Simulation summary

Crystal & Symmetry & System & Theory & Remark & Result \\
\hline
WMoSe3Te & P3m1 & neutral W vacancy, 24-atom cell & PBE+D3(BJ) & doubtful & net spin magnetisation per cell 0.379 Bohr magnetons; largest single-site spin moment (m$_{max}$) 0.074 Bohr magnetons \\
Hf1 O8 Sn3 & C222 & neutral Sn-site vacancy (VSn) (site 1 of 2), 36 atoms per supercell & r2SCAN & - & net spin magnetisation per cell 4 Bohr magnetons; largest single-site spin moment (m$_{max}$) 0.758 Bohr magnetons \\
ordered Sn$_{0.1}$Si$_{0.9}$ & Cm & neutral Si-site vacancy (VSi) (site 8 of 9), 30 atoms per supercell & r2SCAN & doubtful: the moment doesn't fit the electron count, so bands are partly filled on this k-mesh & net spin magnetisation per cell 0.667 Bohr magnetons; largest single-site spin moment (m$_{max}$) 0.167 Bohr magnetons \\
ringwoodite (Mg$_{2}$SiO$_{4}$) & - & neutral Mg-site vacancy (VMg), 28 atoms per supercell & mBJ & - & net spin magnetisation per cell 2 Bohr magnetons; largest single-site spin moment (m$_{max}$) 0.375 Bohr magnetons \\
Ba2 O9 Sr1 Ti3 & P4mm & neutral O-site vacancy (VO) (site 2 of 6), 30 atoms per supercell & PBE & doubtful: the moment doesn't fit the electron count, so bands are partly filled on this k-mesh & net spin magnetisation per cell 1.579 Bohr magnetons; largest single-site spin moment (m$_{max}$) 0.221 Bohr magnetons \\
AlPS4 & I-4 & Ge substituting for P, 12.5% Ge & LDA & doubtful: the moment doesn't fit the electron count, so bands are partly filled on this k-mesh & net spin magnetisation per cell 0.523 Bohr magnetons; largest single-site spin moment (m$_{max}$) 0.091 Bohr magnetons \\
α-quartz SiO$_{2}$ & P3$_{2}$21 & N atom occupying an O lattice site (NO), with 5.56% nitrogen & PBEsol & - & net spin magnetisation per cell 1 Bohr magnetons \\
rutile HfO$_{2}$ & P4$_{2}$/mnm & N atom occupying an O lattice site (NO), substituted fraction x = 1/16 & PBEsol & - & net spin magnetisation per cell 1 Bohr magnetons \\
ordered Hf$_{0.5}$Zr$_{0.5}$O$_{2}$ & P$\bar{4}$m2 & La atom occupying a Hf lattice site (LaHf), substituted fraction x = 1/4 & PBE & - & net spin magnetisation per cell 0.999 Bohr magnetons; largest single-site spin moment (m$_{max}$) 0.086 Bohr magnetons \\
ordered Ga$_{0.8}$Al$_{0.2}$P & R3m & Sn atom occupying a Ga lattice site (SnGa) (site 4 of 4), with 25% tin & LDA & doubtful & net spin magnetisation per cell 0.000 Bohr magnetons; largest single-site spin moment (m$_{max}$) 0.000 Bohr magnetons \\
CaCl2-type TiO$_{2}$ & - & H atom occupying an O lattice site (HO), 12.5% H doping, -1.5% biaxial strain in the (100) plane & PBE+U & - & net spin magnetisation per cell 1 Bohr magnetons; largest single-site spin moment (m$_{max}$) 0.324 Bohr magnetons \\
willemite-II Si$_{3}$N$_{4}$ & - & neutral N-site vacancy (VN), 28 atoms per supercell & r2SCAN & - & net spin magnetisation per cell 1 Bohr magnetons; largest single-site spin moment (m$_{max}$) 0.103 Bohr magnetons \\